Formula & Symmetry & Functional & Plasma energy in r2SCAN [eV] & Resistivity at 300 K of a square wire 8 nm wide in r2SCAN [μΩ cm] & Phonon-limited resistivity at 77 K by Ziman's formula in r2SCAN [μΩ cm] & Drude lifetime of the electrons at 300 K in r2SCAN [fs] & Rise of the phonon-limited resistivity with temperature at 300 K in r2SCAN [% per K] & Ratio of the highest to the lowest resistivity by direction in r2SCAN \\
\hline
AsSe$_{5}$Tb$_{5}$ & C2/m, No. 12 & r2SCAN & 3.75 & 39.4 & 5.02 & 12.3 & 0.353 & 1.50 \\